cubic Ba$_{2}$PbTiO$_{6}$ [Fm-3m], (001) biaxial strain, ε = +3%
functional: GGA-PBEsol
remark: doubtful
m$_{h}$* (harmonic average over directions): 1.211 m_e